Calculated properties

compound; symmetry; system; functional; result; expt.
PdTl; Pm-3m, No. 221; -; r2SCAN; "calculated density 13.54 g/cm3; atomisation energy per atom 3.24 eV per atom; N(EF) 0.305 per eV per atom"; -
K2PdP2; Cmcm; -; PBE; "calculated density 3.01 g/cm3; decomposition energy (negative if stable) -107 meV per atom; atomisation energy per atom 3.03 eV per atom"; density 3.142 g/cm³ (K2PdAs2 type, X-ray)
Co2NaS2; P-3m1, No. 164; -; r2SCAN; "calculated density 4.06 g/cm3; decomposition energy (negative if stable) 74 meV per atom; atomisation energy per atom 3.92 eV per atom; N(EF) 0.13 per eV per atom"; -
InNbNi2; Fm-3m, No. 225; -; r2SCAN; "calculated density 9.33 g/cm3; atomisation energy per atom 4.74 eV per atom; N(EF) 0.54 per eV per atom"; -
InO2Y; P63mc, No. 186; NSP calculation; PBE; "calculated density 5.38 g/cm3; atomisation energy per atom 5.51 eV per atom"; -
F4MnTl; C2/c, No. 15; -; r2SCAN+rVV10; "calculated density 6.32 g/cm3; decomposition energy (negative if stable) -40 meV per atom; atomisation energy per atom 4.19 eV per atom"; -
Ba2SrTl; I4/m, No. 87; -; r2SCAN+rVV10; "calculated density 5.23 g/cm3; decomposition energy (negative if stable) 23 meV per atom; atomisation energy per atom 2.48 eV per atom; N(EF) 0.56 per eV per atom"; -
Hf2MgRh2Ru; P4/mmm, No. 123; -; PBEsol; "calculated density 11.82 g/cm3; N(EF) 0.26 per eV per atom"; -